Simulation summary

SevenNet-0 (machine-learned potential) run on In4Bi2SeS7 (Cm, no. 8) finished: volume of the conventional unit cell = 761.2 Å³, number of formula units Z = 2
MACE-MPA-0 (machine-learned potential) run on Pd4CuSn (C2/m, no. 12) finished: cell volume (12 atoms) = 188.4 Å³